{"compound": "S₄Se₂V₃", "space_group": "P3m1", "method": "rVV10", "cell volume V (9 atoms) [Å³]": 174.1}
{"compound": "Al₅As₃GaP₃", "space_group": "Pmm2", "method": "RPBE", "cell volume (12 atoms) [Å³]": 273.0, "volume per atom [Å³]": 22.75}
{"compound": "Hg₅Mg₈TiZn₂", "space_group": "Pmm2", "method": "r²SCAN", "unit cell volume [Å³]": 312.5, "number of formula units Z": 1}
{"compound": "wurtzite InAs", "space_group": "P63mc", "method": "PBE", "conventional cell volume [Å³]": 118.5, "number of atoms in the cell": 4}
{"compound": "Bi₂Te₃", "space_group": "R3̄m", "method": "PET-OMAD-S+D3(BJ) (machine-learned potential)", "conventional cell volume (hexagonal axes, Z = 3) [Å³]": 473.2}
{"compound": "AgO₅PZr", "space_group": "C2/c", "method": "PBEsol", "cell volume V [Å³]": 427.8, "number of formula units Z": 4}
{"compound": "Cs2TlAuBr6", "space_group": "Fm-3m", "method": "PBE", "unit-cell volume [Å³]": 1460, "number of atoms in the cell": 40}
{"compound": "Th2SbN2", "space_group": "I4/mmm", "method": "r²SCAN+rVV10", "conventional cell volume [Å³]": 224.7, "number of atoms in the cell": 10, "volume per atom [Å³]": 22.47}
{"compound": "ZnSbP", "space_group": "R3m", "method": "r²SCAN", "volume of the conventional unit cell (hexagonal axes) [Å³]": 183.6, "number of formula units Z": 3}
{"compound": "Sc2Hf2CoIrCu2", "space_group": "P-4m2", "method": "PET-OMat-S (machine-learned potential)", "volume of the conventional unit cell [Å³]": 133.5, "number of formula units Z": 1, "volume per atom [Å³]": 16.69}
{"compound": "O₅Ta₂", "space_group": "Cmmm", "method": "PBEsol", "unit cell volume (14 atoms) [Å³]": 192.8}
{"compound": "Hf₃O₈V", "space_group": "P4̄m2", "method": "PET-OMat-S (machine-learned potential)", "unit cell volume [Å³]": 130.5, "number of atoms in the cell": 12}
{"compound": "B₈C₄Mo₅Sc₂Ti₂V₃", "space_group": "Amm2", "method": "PBEsol", "cell volume [Å³]": 491.5, "number of atoms in the cell": 48, "volume per atom [Å³]": 10.24}
{"compound": "Ge₄MgNi₃Y₂", "space_group": "P4̄m2", "method": "r²SCAN", "unit cell volume (10 atoms) [Å³]": 168.0}
{"compound": "CaMgPt2", "space_group": "P63/mmc", "method": "r²SCAN", "volume of the conventional unit cell [Å³]": 155.8, "number of atoms in the cell": 8, "volume per atom [Å³]": 19.48}
{"compound": "ordered Hf₀.₅Ti₁.₅Sn", "space_group": "P3m1", "method": "r²SCAN", "unit cell volume (12 atoms) [Å³]": 228.2, "volume per atom [Å³]": 19.01}